Simulation summary

compound  symmetry  system  measured  theory  remark  γ_surf [J m⁻²]
KNa4I5  Immm  (100) surface, 9.2 Å film  -  r2SCAN+D3(BJ)-ATM  -  0.29
cubic CuAt  F-43m, cubic  (211) surface plane  -  r2SCAN+rVV10  perhaps lowered by a distortion  0.27
monoclinic Ti-W compound TiW₄  C2/m, monoclinic  (001) surface plane  -  r²SCAN  -  3.41
hexagonal Co-Zn compound CoZn₃  P6₃/mmc, hexagonal  (0001) surface plane  -  r2SCAN+rVV10  -  1.34
orthorhombic HCl  Cmc2₁, orthorhombic  (010) surface plane  -  r2SCAN+rVV10  -  0.12
Zr6AlAs2  P-62m  (10-10) surface, 19.0 Å film  -  r²SCAN  -  1.72
cubic barium palladium germanide BaPdGe  P2₁3, cubic  (001) surface plane, film thickness 13.5 Å  -  PET-OMat-S (machine-learned potential)  -  0.66
tetragonal Ti-Rh-In compound TiRh₄In₃  I4/mmm, tetragonal  (101) surface plane, outermost layer a half-occupied layer of In, subsurface Rh  -  r²SCAN  -  1.78
tetragonal Dy-Pd-In compound Dy₂Pd₂In  P4/mbm, tetragonal  (201) surface plane  -  r²SCAN  -  1.14
monoclinic CaBiO₂Cl  P2₁/m, monoclinic  (010) surface plane, film thickness 10.2 Å  -  HSE06  -  0.55
hexagonal potassium arsenide K₃As  P6₃/mmc, hexagonal  (10-10) surface plane, outermost layer a half-occupied layer of K, subsurface K₂As  -  r2SCAN+rVV10  -  0.28
4H-Ge  P6₃/mmc, hexagonal  (10-11) surface plane, outermost layer Ge, subsurface Ge and Ge  Ge (Fd-3m): surface energy = 1.06 J/m² ({111} implied)  r²SCAN  -  1.17
Zr2Cr4Si5  Ibam  (011) surface  -  r²SCAN  -  1.90
rhombohedral calcium indium arsenide CaIn₂As₂  R-3m, rhombohedral  (10-11) surface plane, outermost layer In, subsurface As  -  r2SCAN+rVV10  -  0.96
C22H4O2F8  P-1  (011) surface  -  r2SCAN+rVV10  -  0.15
Bi2Sb  I4/mmm  (101) surface  -  r2SCAN+rVV10  -  0.45
orthorhombic BeGeN₂  Pna2₁, orthorhombic  (110) surface plane  -  r²SCAN  may be polar  2.24
monoclinic barium calcium palladium oxide BaCa₆Pd₃O₁₂  C2, monoclinic  (11-1) surface plane  -  r²SCAN  -  0.87
rhombohedral thallium oxide TlO  R-3m, rhombohedral  (0001) surface plane  -  r²SCAN  -  0.11
orthorhombic scandium cobalt boride Sc₂Co₅B₄  Fmmm, orthorhombic  (111) surface plane, treated as non-magnetic  -  r²SCAN  -  2.77
cubic Ca-Pt-Au compound CaPt₄Au  F-43m, cubic  (100) surface plane, outermost layer a half-occupied layer of Ca, subsurface 2 Pt  -  r²SCAN  -  1.44
triclinic silver tin fluoride AgSnF₆  P-1, triclinic  (010) surface plane  -  r²SCAN  -  0.19
Fe2Be  I4/mcm  (110) surface  -  r²SCAN  -  2.73
tetragonal AgAl₃As₂Te₂  P-4m2, tetragonal  (001) surface plane  -  r²SCAN  -  0.35